| Crystal | Symmetry | Functional | Remark | r2SCAN activation energy for NH₃ dissociation from the gas phase [eV] |
|---|---|---|---|---|
| C5 Ti8(01-12) | R-3m | r²SCAN | on the Ti2C side of (01−12), with the saddle 0.46 eV below the gas | 0.00 |